Crystal  Symmetry  Case  Theory  Result
(01-12) trigonal iron silicide Fe5Si surface  P-3m1, #164  outermost layer Fe5Si, subsurface Fe5Si  DFT (r2SCAN)  out-of-plane displacement of outer silicon atoms (positive away from the slab centre) -0.04 Å
(001) monoclinic strontium tin germanide Sr2SnGe surface  P2_1/m, #11  outermost layer Sr, subsurface Sn  DFT (r2SCAN)  out-of-plane displacement of outer strontium atoms (positive away from the slab centre) -0.20 Å
(131) monoclinic Sc3SbSe2 surface  C2/c, #15  outermost layer Sc3SbSe2, subsurface Sc3SbSe2  DFT (r2SCAN)  out-of-plane displacement of outer selenium atoms (positive away from the slab centre) 0.07 Å; out-of-plane displacement of outer antimony atoms (positive away from the slab centre) 0.42 Å
(01-12) rhombohedral lithium barium magnesium silicide Li2BaMg2Si2 surface  R-3m, #166  outermost layer half a plane of Ba, subsurface Li  DFT (r2SCAN)  out-of-plane displacement of outer barium atoms (positive away from the slab centre) -0.27 Å